DFT results

Calculations on Zn2Sc3InO8 (R-3m) with DFT-PBEsol yield a unit cell volume (hexagonal axes, Z = 3) of 502.7 Å³ and a volume per atom of 11.97 Å³. Calculations on CsCuCl2 (P3_221, No. 154) with r²SCAN+rVV10 yield a volume of the conventional unit cell of 358.0 Å³ and a number of atoms in the cell of 12. Calculations on FePdAs (P4/nmm) with DFT-r2SCAN yield a unit cell volume (6 atoms) of 89.26 Å³. With DFT (LDA), we obtain for MgSiO3 (R3c) a unit cell volume (hexagonal axes) of 245.9 Å³ and a number of formula units Z of 6. With SevenNet-l3i5 (machine-learned potential), we obtain for ZrGa2Al (I-4m2, No. 119) a volume of the conventional unit cell (Z = 2) of 140.4 Å³. With CHGNet 0.3.0 (machine-learned potential), we obtain for 36H-silicon carbide a cell volume (Z = 36) of 755.6 Å³. With DFT-r2SCAN, we obtain for Y3IrGa3 (C2/m) a cell volume V (28 atoms) of 613.5 Å³ and a volume per atom of 21.91 Å³. Calculations on PdSn4 (Ccce, No. 68) with DFT-PBEsol yield a unit cell volume (20 atoms) of 471.1 Å³. Calculations on diniobium carbide (P-3m1, No. 164) with DFT-r2SCAN yield a unit cell volume (3 atoms) of 42.36 Å³. Calculations on Mg3Be3NiO8 (C2/m, No. 12) with DFT-HSE06 yield a volume of the unit cell (30 atoms) of 244.1 Å³. With r²SCAN+rVV10, we obtain for tungsten dioxydiiodide (P4/mmm, No. 123) a conventional cell volume (5 atoms) of 132.8 Å³. With DFT (LDA), we obtain for Tl3NSeS2 (Cm, No. 8) a volume of the conventional unit cell of 312.8 Å³ and a number of formula units Z of 2. With DFT-HSE06, we obtain for NaBaLaWO6 (F-43m, No. 216) a unit cell volume (40 atoms) of 623.7 Å³. With GFN1-xTB (tight binding), we obtain for Ga4As3Bi (Pmm2) a conventional cell volume of 217.4 Å³, a number of formula units Z of 1 and a volume per atom of 27.17 Å³. Calculations on Co6CuRuAl4 (I4mm, No. 107) with DFT-HSE06 (remark: doubtful: it relaxed to a cell whose proportions differ from the given one's by over 8%) yield a conventional cell volume of 298.8 Å³ and a number of atoms in the cell of 24. Calculations on Cr2F7 (Imma) with r²SCAN+U yield a conventional cell volume (36 atoms) of 481.3 Å³. Calculations on Cd3Zn2TeSe4 (Imm2, No. 44) with DFT-r2SCAN yield a cell volume of 545.6 Å³, a number of formula units Z of 2 and a volume per atom of 27.28 Å³. With DFT-r2SCAN, we obtain for ordered Na0.5Li0.5NbO2 (P-3m1, No. 164) a volume of the conventional unit cell of 81.60 Å³ and a number of atoms in the cell of 8. With DFT-r2SCAN, we obtain for Zr2GeSiO8 (I-4) a volume of the unit cell of 244.2 Å³ and a number of formula units Z of 2. With PET-OMat-S (machine-learned potential), we obtain for gallium antimonide (P4/mmm, No. 123) a conventional cell volume of 105.2 Å³ and a number of atoms in the cell of 4. Calculations on LaPt2Sn (R-3m, No. 166) with DFT-r2SCAN yield a volume of the unit cell (hexagonal axes) of 272.8 Å³ and a number of atoms in the cell of 12. With MACE-MPA-0 (a learned potential that was trained on PBE), at its own relaxed structure and not DFT's, we obtain for L12 TmIn3 a volume of the conventional unit cell of 98.72 Å³ and a number of atoms in the cell of 4. With rVV10, we obtain for AlB3Sb4 (Amm2, No. 38) a volume of the conventional unit cell (Z = 4) of 829.1 Å³. With DFT-r2SCAN, we obtain for ordered AlP0.5As0.5 (Pmn2_1, No. 31) a conventional cell volume of 173.4 Å³ and a number of atoms in the cell of 8. Calculations on RbBi3O4Cl2 (Amm2) with DFT-r2SCAN yield a volume of the conventional unit cell (20 atoms) of 413.6 Å³. Calculations on Ca2SbAu (I4/mmm, No. 139) with OFR2 yield a unit-cell volume (8 atoms) of 203.5 Å³. With DFT (LDA), we obtain for NbMoAs2 (P3m1, No. 156) a volume of the unit cell of 130.3 Å³ and a number of atoms in the cell of 8. With DFT-r2SCAN, we obtain for ordered Ba0.25Ca0.75O (Pm-3m, No. 221) a cell volume (8 atoms) of 128.6 Å³ and a volume per atom of 16.08 Å³. With PW91, we obtain for bismuth oxyselenide (I4/mmm, No. 139) a cell volume of 195.1 Å³ and a number of formula units Z of 2. With DFT-r2SCAN, we obtain for NaTlPuF6 (P-31c, No. 163) a unit-cell volume (18 atoms) of 357.7 Å³. Calculations on Ga2PSb (I-42d, No. 122) with SCAN+rVV10 yield a volume of the conventional unit cell of 382.2 Å³, a number of formula units Z of 4 and a volume per atom of 23.89 Å³. Calculations on YCu4In (F-43m) with DFT-PBEsol yield a cell volume (Z = 4) of 362.8 Å³.